Simulation summary

PET-OMAD-S (machine-learned potential) predicts that RbYS₂ (space group #166) has a unit-cell volume (hexagonal axes, 12 atoms) of 316.7 Å³.
r2SCAN predicts that PdP3O9 (space group Cc) has a unit-cell volume (52 atoms) of 643.2 Å³.
LDA predicts that ordered Al₀.₆Ga₀.₄P₀.₂As₀.₈ (space group #44) has a unit cell volume of 435.5 Å³ and a number of atoms in the cell of 20.
revTPSS gives MgHfNiZn (space group #216) a unit cell volume (Z = 4) of 245.3 Å³.
HSE06 gives AlScInN₃ (space group #10) a unit cell volume (12 atoms) of 129.1 Å³.
SevenNet-l3i5 (machine-learned potential) gives Y₆BS₅ (space group #12) a cell volume (24 atoms) of 499.3 Å³ and a volume per atom of 20.80 Å³.
r2SCAN gives Sc2(HPO3)3 (space group Pnma) a cell volume V (Z = 4) of 798.3 Å³.
r2SCAN gives Cd₂ZnS₂Te (space group #44) a cell volume V of 315.9 Å³ and a number of atoms in the cell of 12.
LDA gives L10 NiCu (space group #123) a unit cell volume (2 atoms) of 20.76 Å³ and a volume per atom of 10.38 Å³.
PBEsol predicts that ordered GaP₀.₅As₀.₅ (space group #156) has a cell volume of 170.8 Å³ and a number of atoms in the cell of 8.
r2SCAN predicts that HfMn₆Si₆ (space group #191) has a conventional cell volume (Z = 1) of 167.3 Å³ and a volume per atom of 12.87 Å³.
r2SCAN+rVV10 predicts that Rb₃In₂P₃ (space group #189) has a unit-cell volume of 257.8 Å³ and a number of formula units Z of 1.